We ran r²SCAN on La2Au4Ga3Sn (P-4m2) and found that its E_above_hull is 11 meV/atom, its cohesive energy of the solid is 4.06 eV atom⁻¹, its electronic density of states at the Fermi level N(EF) is 0.46 per eV per atom, its unrenormalised electronic heat capacity coefficient is 10.8 mJ/(mol K²), its crystallographic density Dx is 10.65 g/cm³ and its SOC-corrected formation energy is -0.754 eV atom⁻¹. When AlCoPu (No. 38) is calculated with r²SCAN, the E_above_hull is 94 meV/atom, the cohesive energy of the solid is 4.14 eV atom⁻¹, the electronic density of states at the Fermi level N(EF) is 0.68 per eV per atom, the unrenormalised electronic heat capacity coefficient is 4.80 mJ/(mol K²), the crystallographic density Dx is 10.45 g/cm³ and the SOC-corrected formation energy is -0.329 eV atom⁻¹.